[r²SCAN+D3(BJ)-ATM] SrPdS2O (Cmcm, #63): electronic DOS in a window of about ±0.2 eV centered on the Fermi energy = 0.411 states/eV per atom
[PBEsol] Ru2InSn (P4/mmm, #123): electronic DOS in a window of about ±0.2 eV centered on the Fermi energy = 0.508 states/eV per atom, G_H = 90.54 GPa, modulus of elasticity (Hill average) = 234.6 GPa, C11 = 316.1 GPa, C12 = 123.4 GPa, C13 = 134.5 GPa